According to r2SCAN+U shifted to the HSE06 gap, FeLi3K2O4 in P21/c has a photon energy at which the direct absorption coefficient reaches 1 μm⁻¹ of 4.73 eV, a theoretical absorption onset energy minus bandgap of 0.13 eV, a photon energy at which the direct absorption coefficient reaches 10 μm⁻¹ of 5.35 eV, a direct optical absorption coefficient α at λ = 589 nm of 0.00 per μm and a maximum theoretical PV efficiency for a 0.5-micrometer-thick absorber (direct absorption only) of 0.0 %.